Calculated properties

NaGaCr₂O₈ (space group C2/m) by r2SCAN => effective mass of electrons 2.90 m₀
BiCuO2 (space group R-3m) by r2SCAN => effective mass of electrons 0.43 m₀
Ca6NiN5 (space group P63/mcm) by r2SCAN => effective mass of electrons 4.00 m₀
C12H16F6N2O4V2 (space group P-1) by r²SCAN+rVV10 => effective mass of electrons 27.00 m₀
CoIr₃Sb₄TeSe₃ (space group R3) by r2SCAN => effective mass of electrons 0.42 m₀
Fr₃HF₂ (space group P3̄m1) by r2SCAN => effective mass of electrons 0.39 m₀
CsSrAs (space group P4/nmm) by PBEsol => effective mass of electrons 0.22 m₀
Ge₂SSe (space group Pmn2₁), +0.8% biaxial strain parallel to (010) by MS2 (remark: doubtful) => effective mass of electrons 0.60 m₀
Cs₃MoReO₈ (space group R3m) by r2SCAN => effective mass of electrons 26.00 m₀
BaZn(CO₃)₂ (space group R3̄) by r2SCAN => effective mass of electrons 0.79 m₀
Rb₄TlCl₅ (space group I4/m) by r²SCAN+rVV10 => effective mass of electrons 0.76 m₀
Ba₃Al₃P₅ (space group R3̄c) by r²SCAN+rVV10 => effective mass of electrons 2.10 m₀